First-principles data

According to r²SCAN, S on the Cl site in YK3Cl6 (R-3) (site fraction 1/24) has a net spin moment of the cell of 1 μB and a largest spin moment on one atom of 0.734 μB.
At the r²SCAN level, Ag on the Mg site in TlMgKSiTe4 (I222) (site fraction 1/4) shows a net spin moment of the cell of 1 μB and a largest spin moment on one atom of 0.104 μB.
At the r²SCAN+rVV10 level, Mn on the Cd site in cadmium carbodiimide (R-3m) (site fraction 1/13) shows a net spin moment of the cell of 5 μB and a largest spin moment on one atom of 4.387 μB.
At the vdW-DF level, a neutral S vacancy (site 2 of 2) in TiS2 (I4/m) (36-atom cell) (remark: doubtful: the moment doesn't fit the electron count, so bands are partly filled on this k-mesh) shows a net spin moment of the cell of 0.724 μB and a largest spin moment on one atom of 0.387 μB.
At the GGA-PBEsol level, P substituting for C in trigonal silver fulminate (AgNCO) (R-3) (1 in 6) (remark: doubtful) shows a net spin moment of the cell of 0.500 μB and a largest spin moment on one atom of 0.095 μB.
At the PBEsol+SOC level, a neutral Ca-site vacancy in BiCa2Na3O6 (Fddd) (24 atoms/cell) shows a net spin moment of the cell of 2 μB, a largest spin moment on one atom of 0.311 μB and a largest orbital moment on one atom, in size of 0.005 μB.
At the r²SCAN+D3(BJ) level, Sb substituting for Mo in MoVS2Se2 (P-6m2) (1 in 4) (remark: doubtful) shows a net spin moment of the cell of 5.692 μB.
At the GAM level, a neutral I interstitial in KGeO6I (P312) (54 atoms/cell) (remark: doubtful: the moment doesn't fit the electron count, so bands are partly filled on this k-mesh) shows a net spin moment of the cell of 0.710 μB and a largest spin moment on one atom of 0.052 μB.
At the GGA-PBEsol level, vanadium on the Hf site in MoHf2O6 (C2/m) (12.5% V-doped) shows a net spin moment of the cell of 8.999 μB and a largest spin moment on one atom of 1.486 μB.
According to v2-sregTM, Sc substituting for Ti in TiMnPtAl (F-43m) (1 in 8) (remark: doubtful: the moment doesn't fit the electron count, so bands are partly filled on this k-mesh) has a net spin moment of the cell of 0.778 μB and a largest spin moment on one atom of 0.130 μB.
At the TM level, Fe on the Ge site in GeAs2Te4 (R-3m) (14.3% Fe-doped) shows a net spin moment of the cell of 4 μB and a largest spin moment on one atom of 3.094 μB.
According to GGA-PBEsol, a neutral Cs-site vacancy (13-fold site) in ordered Cs1.5Na1.5As (R-3m) (32 atoms/cell) (remark: doubtful: the moment doesn't fit the electron count, so bands are partly filled on this k-mesh) has a net spin moment of the cell of 0.827 μB and a largest spin moment on one atom of 0.125 μB.